Computed values

Sc4FeCo3 [Fmmm] / DFT-PBEsol (remark: doubtful: it relaxed to a cell whose proportions differ from the given one's by over 8%) / unit-cell volume (32 atoms): 462.5 Å³ / volume per atom: 14.45 Å³
LaCuAl [Pnma] / DFT-r2SCAN / unit-cell volume: 251.8 Å³ / number of formula units Z: 4 / volume per atom: 20.98 Å³
Y3ScPd4 [Pmmm] / DFT-r2SCAN / unit-cell volume: 164.4 Å³ / number of formula units Z: 1
KTcF6 [R-3] / r2SCAN+rVV10 / unit-cell volume (hexagonal axes): 333.8 Å³ / number of atoms in the cell: 24
CoNiGeSi [P21] / DFT-PBEsol / unit-cell volume (8 atoms): 92.10 Å³
ThBeSi [P4/nmm] / r2SCAN+rVV10 / unit-cell volume: 112.4 Å³ / number of atoms in the cell: 6 / volume per atom: 18.74 Å³
Na2Sn4O9 [P-3c1] / DFT-HSE06 / unit-cell volume (30 atoms): 369.0 Å³ / volume per atom: 12.30 Å³
WMo3SSe7 [P3m1] / GFN1-xTB (tight binding) / unit-cell volume: 233.3 Å³ / number of formula units Z: 1
In4Al2P3Sb3 [P3m1] / DFT-PBEsol / unit-cell volume: 337.3 Å³ / number of formula units Z: 1
Nb2TaVSn4Sb4 [I4mm] / DFT-PBEsol / unit-cell volume (Z = 2): 504.5 Å³
Mo3Ag [Pm-3n] / DFT-PBE / unit-cell volume (8 atoms): 127.9 Å³ / volume per atom: 15.98 Å³
Pt6AuCu5 [Immm] / DFT-r2SCAN / unit-cell volume: 335.7 Å³ / number of formula units Z: 2
In3AlN4 [P3m1] / PET-MAD-S 1.6 (machine-learned potential) / unit-cell volume: 113.8 Å³ / number of atoms in the cell: 8 / volume per atom: 14.23 Å³
YAu [Cmcm] / PET-OMat-S (machine-learned potential) / unit-cell volume (Z = 4): 192.3 Å³
CdSnSCl2 [Cmcm] / r2SCAN+rVV10 / unit-cell volume (20 atoms): 492.3 Å³
Al5P4Sb [R3m] / HISS / unit-cell volume (hexagonal axes, 30 atoms): 656.3 Å³
HgBe2SSe2 [P3m1] / DFT-r2SCAN / unit-cell volume (6 atoms): 118.5 Å³
indium(III) sulfide [Pbcn] / DFT-r2SCAN / unit-cell volume (Z = 4): 432.2 Å³
Al2SnSi2 [Amm2] / DFT-r2SCAN / unit-cell volume (160 atoms): 3293 Å³
V3PtN [Pm-3m] / vdW-DF3-opt2 / unit-cell volume (Z = 1): 59.66 Å³
Fe2NiGaN [P4/mmm] / DFT-PBE / unit-cell volume: 54.66 Å³ / number of atoms in the cell: 5
Ti12Sn3Pb [Imm2] / DFT-r2SCAN / unit-cell volume (Z = 2): 574.3 Å³
Cd2Mg2SeTe3 [R3m] / DFT-PBEsol / unit-cell volume (hexagonal axes): 772.3 Å³ / number of formula units Z: 3
Ni4SiP [P-6] / DFT-r2SCAN / unit-cell volume: 196.0 Å³ / number of formula units Z: 3